First-principles data

| Formula | Symmetry | Theory | Result |
|---|---|---|---|
| FeIr3 | P2/m | r²SCAN | unit cell volume 55.36 Å³; number of atoms in the cell 4 |
| Ba2SiTe4 | Pnma | r²SCAN+rVV10 | unit cell volume (28 atoms) 1039 Å³ |
| Cd2HgSeTe2 | Cmc21 | HSE06 | unit cell volume (24 atoms) 797.1 Å³ |
| V4CrW | P2/m | optB88-vdW | unit cell volume 81.00 Å³; number of atoms in the cell 6 |
| rhombohedral C2 O6 Pb1 | R-3, #148 | r²SCAN | unit cell volume (hexagonal axes, 27 atoms) 340.2 Å³ |
| trigonal H1 In1 Rb1 Sb1 | P3m1, #156 | PBEsol | unit cell volume (4 atoms) 115.7 Å³ |
| rhombohedral Al1 Au1 Sr2 | R3m, #160 | vdW-DF2 | unit cell volume (hexagonal axes) 445.4 Å³; number of formula units Z 3 |
| orthorhombic Hf1 O10 Si1 W2 | Pmm2, #25 | PET-OMat-S (machine-learned potential) | unit cell volume (14 atoms) 180.6 Å³ |
| cubic Pb3 S4 Sn1 | Pm-3m, #221 | LDA | unit cell volume (8 atoms) 192.9 Å³; volume per atom 24.11 Å³ |
| IrSbTe | P213 | HSE06 | unit cell volume (12 atoms) 262.5 Å³ |
| monoclinic As4 Ga3 In1 | Cm, #8 | MACE-MPA-0 (machine-learned potential) | unit cell volume (16 atoms) 402.9 Å³; volume per atom 25.18 Å³ |
| Li7Ag2 | P-31m | PBEsol | unit cell volume 153.1 Å³; number of formula units Z 1 |